Ba3Fe3NbSi2O14 (P321) by r2SCAN+U (remark: the magnetic order is undecided) -> magnetic moment 5.00 μB per formula unit
Ca6MgPt3 (P63mc, #186) by DFT (PBE) -> magnetic moment 0.00 μB per formula unit
Ga3SiCN3 (Pmn21, #31) by r2SCAN meta-GGA -> total magnetic moment per formula unit 0.00 μ_B
Si3S4 (Cmmm, #65) by r2SCAN+rVV10 -> net magnetic moment 0.00 μB per formula unit
KMgGeP2 (C2/m, #12) by r2SCAN+rVV10 -> net magnetic moment 0.00 μB per formula unit
TiCoSn (F-43m) by LAK -> magnetic moment 0.02 μB per formula unit
MgMnAu2 (P4/mmm, #123) by BLYP (remark: other calculations of this phase find no net moment) -> magnetic moment per formula unit 4.00 μB
Fe2SO4 (P21/c, #14) by PBE+U -> magnetic moment 0.00 μB/formula unit
Co2NiMoO6 (R3) by r2SCAN meta-GGA (remark: doubtful: the run may have ended in a false, metastable or unconverged electronic or spin state; another spin order may be lower) -> total spin moment per formula unit 5.86 μB
Ba2ScO3I (P4/nmm, #129) by HSE06+D3 -> magnetic moment per formula unit 0.00 μB
Sc3Pd5 (Cmmm, #65) by r2SCAN meta-GGA -> total magnetic moment 0.00 μB/formula unit
CoPd (P-6m2, #187) by DFT (PBE) -> magnetic moment 2.28 μB per formula unit
ReBO4 (I41/amd, #141) by HSE06 hybrid DFT -> magnetic moment per formula unit 0.00 μB
MnFeNi2 (Pmmm, #47) by DFT-LDA -> net magnetic moment 0.00 μB per formula unit
Ta7B2C6 (P-3m1, #164) by r2SCAN meta-GGA -> magnetic moment 0.00 μB/formula unit
KZr2NiIr3PdAl2SbAs (R3m, #160) by r2SCAN meta-GGA -> total magnetic moment 0.00 μB per formula unit